Calculated properties

r2SCAN with HSE06 band edges predicts that a cadmium-on-silver substitution in AgNO$_3$ (space group No. 161) (reservoirs: phases into which the host would decompose) (remark: further charges may be stable) has a formation energy for E$_F$ in the middle of the band gap of 1.03 eV.
r2SCAN+rVV10 with HSE06 band edges predicts that a sulfur-on-phosphorus substitution in SrCaP$_2$ (space group No. 189) (4h position, fractional coordinates 1/3, 2/3, 0.31, in the growth environment where the defect forms most easily) has a formation energy for E$_F$ in the middle of the band gap of 1.32 eV.
r2SCAN with HSE06 band edges gives a vacancy on the indium sublattice in In$_2$AlN$_3$ (space group No. 36) (reservoirs: phases into which the host would decompose) (remark: further charges may be stable) a formation energy for E$_F$ in the middle of the band gap of 6.16 eV.
r2SCAN+rVV10 with HSE06 band edges predicts that a barium-on-cesium substitution in CsTbZnSe$_3$ (space group No. 63) (Δμ at the growth limit of lowest defect ΔH$_f$) has a formation energy for E$_F$ in the middle of the band gap of 0.44 eV.